Formula  Symmetry  measured  Theory  Harmonic heat capacity at 298 K by r2SCAN [J/(mol K)]
rutile tin dioxide (SnO2)  -  heat capacity 52.6 J/(mol K) (tetragonal, 298 K)  r²SCAN, harmonic, at constant volume  55.2
Sn7Zn8Cu16CS32  Cm, monoclinic  -  r²SCAN, harmonic, at constant volume  1446
Ti3HfN4  Pm-3m, cubic  -  r²SCAN, harmonic, at constant volume  152.0
sodium pertechnetate (NaTcO4)  P21/c, monoclinic  -  r²SCAN+rVV10, harmonic, at constant volume  112.2
Pt2InBi  P-6m2  -  r²SCAN, harmonic, at constant volume  97.6
ScCo  Pm-3m  -  r²SCAN, harmonic, at constant volume  46.2
MgZr(BO3)2  R-3  -  r²SCAN, harmonic, at constant volume  155
Mo4V2N7  P63mc, hexagonal  -  r²SCAN, harmonic, at constant volume  224
Sr2Pt8P  Amm2  -  r²SCAN, harmonic, at constant volume  262
zinc-blende ZnSe  -  heat capacity 49 J/(mol K) (300 K)  r²SCAN, harmonic, at constant volume  47.2
Cs2Te2  Pbam, orthorhombic  -  r²SCAN, harmonic, at constant volume  98.8
Sc7GeS5  Cmcm, orthorhombic  -  r²SCAN, harmonic, at constant volume  292